DFT-PBEsol gives tetragonal Sr<sub>2</sub>Ag<sub>4</sub>Si<sub>3</sub> (I-4m2) a unit cell volume (Z = 2) of 386.5 Å³.

DFT (r2SCAN) gives Ti2TaW2Mo4 (C2/m) a unit cell volume (18 atoms) of 287.3 Å³.

r2SCAN+rVV10 predicts that trigonal Y<sub>3</sub>GeS<sub>2</sub> (P-3m1) has a conventional cell volume (Z = 1) of 135.5 Å³.

DFT-PBEsol predicts that orthorhombic Al<sub>4</sub>PAs<sub>3</sub> (Pmm2) has a cell volume V (8 atoms) of 178.2 Å³.

DFT-PBEsol predicts that zinc-blende beryllium selenide has a cell volume V of 134.9 Å³, a number of formula units Z of 4 and a volume per atom of 16.86 Å³.

DFT-PBEsol gives fluorite-type cobalt disilicide (Fm-3m) a unit cell volume of 149.8 Å³ and a number of formula units Z of 4.

DFT-PBEsol gives tetragonal Pt<sub>12</sub>CoNi<sub>2</sub> (I4/m) a unit cell volume of 426.7 Å³, a number of atoms in the cell of 30 and a volume per atom of 14.22 Å³.

MACE-MPA-0 (machine-learned potential) predicts that trigonal Cu<sub>4</sub>Sc<sub>3</sub>GaO<sub>8</sub> (P-3m1) has a conventional cell volume of 204.1 Å³, a number of atoms in the cell of 16 and a volume per atom of 12.76 Å³.